compound	space group	theory	remark	result
CaTi4O9	No. 85	r2SCAN+rVV10	-	cell volume 325.4 Å³; number of formula units Z 2
Li3NbO4	I-43m	hybrid DFT (HSE06)	-	cell volume (Z = 8) 590.1 Å³
Cr3Si-type Nb3Si	-	TPSS	-	cell volume (Z = 2) 133.7 Å³
Mg2MnRuN4	No. 1	DFT (r2SCAN)	-	cell volume 224.9 Å³; number of atoms in the cell 24; volume per atom 9.370 Å³
KIn(TeO3)2	No. 62	r2SCAN+D4	-	cell volume (Z = 4) 635.2 Å³
Ta5Rh	No. 65	DFT (PBEsol)	-	cell volume (12 atoms) 202.2 Å³
Pb2Si	No. 156	WC	-	cell volume 198.3 Å³; number of atoms in the cell 6; volume per atom 33.04 Å³
LaY3Au2	No. 123	SOGGA	-	cell volume 153.7 Å³; number of atoms in the cell 6
Cu4SiCO6	C2	PET-OMat-S (machine-learned potential)	-	cell volume 351.2 Å³; number of atoms in the cell 24
SrMg3O4	Cmmm	vdW-DF-cx	-	cell volume 185.9 Å³; number of formula units Z 2
Mg4ZnCd3Al4	No. 215	MS-PBEl	-	cell volume 262.3 Å³; number of formula units Z 1; volume per atom 21.86 Å³
Sc2PtGe	No. 11	DFT (r2SCAN)	-	cell volume 153.0 Å³; number of formula units Z 2; volume per atom 19.13 Å³
ordered Cd0.5Zn0.5Se	No. 26	MACE-MPA-0 (machine-learned potential)	-	cell volume (8 atoms) 214.7 Å³; volume per atom 26.83 Å³
Pt5Cd	Cmmm	TM	-	cell volume 186.6 Å³; number of formula units Z 2
ordered Ta0.5Nb1.5Ru3	No. 38	DFT (PBEsol)	-	cell volume (20 atoms) 306.5 Å³; volume per atom 15.33 Å³
MoAl5	No. 167	PET-OMat-S (machine-learned potential)	-	cell volume (hexagonal axes) 555.2 Å³; number of formula units Z 6; volume per atom 15.42 Å³
Fe3As	No. 221	DFT-LDA	doubtful	cell volume (4 atoms) 42.65 Å³
Th2OsTe	No. 166	r2SCAN+rVV10	-	cell volume (hexagonal axes) 346.3 Å³; number of formula units Z 3; volume per atom 28.86 Å³
Ti2SeS	No. 44	DFT (r2SCAN)	-	cell volume 128.2 Å³; number of formula units Z 2
GaPOSeS2	No. 1	DFT (r2SCAN)	-	cell volume 132.3 Å³; number of formula units Z 1
MgCdSi2As4	I-4	DFT (r2SCAN)	-	cell volume 378.3 Å³; number of formula units Z 2
GeSiO4	Pc	rigid-ion Morse (force field)	doubtful	cell volume 218.3 Å³; number of formula units Z 2; volume per atom 18.19 Å³
La4Ir8Si7Ge	I-42m	DFT (PBEsol)	-	cell volume 696.7 Å³; number of atoms in the cell 40; volume per atom 17.42 Å³
K2HgGeTe4	No. 121	r2SCAN+rVV10	-	cell volume (Z = 2) 523.4 Å³
TiSn4C5	P3m1	DFT (PBEsol)	-	cell volume 152.8 Å³; number of formula units Z 1
Cd2Zn3HgS3Se3	Cm	DFT (r2SCAN)	-	cell volume 577.4 Å³; number of atoms in the cell 24
Ti4SiAsN2	No. 187	DFT (r2SCAN)	-	cell volume (8 atoms) 100.7 Å³
Ta7In	No. 225	PET-MAD-S 1.6 (machine-learned potential)	-	cell volume 596.2 Å³; number of atoms in the cell 32
Pt3Ni3GeSi5	No. 99	optB86b-vdW	-	cell volume 162.9 Å³; number of formula units Z 1
A15 Nb3In	-	DFT (r2SCAN)	-	cell volume (8 atoms) 149.5 Å³; volume per atom 18.69 Å³
HfTi2N3	No. 164	DFT (r2SCAN)	-	cell volume 122.8 Å³; number of atoms in the cell 12
Sr3Sb2Te2S4	No. 166	DFT (r2SCAN)	-	cell volume (hexagonal axes, 33 atoms) 970.2 Å³; volume per atom 29.40 Å³